First-principles data

When SrMg<sub>2</sub>O<sub>3</sub> (Immm) is calculated with SevenNet-0+D3(BJ) (machine-learned potential), the conventional cell volume (Z = 2) is 146.8 Å³ and the volume per atom is 12.23 Å³.
When NaLiPb<sub>2</sub>Cl<sub>6</sub> (R3) is calculated with DFT-r2SCAN, the conventional cell volume (hexagonal axes) is 796.8 Å³ and the number of formula units Z is 3.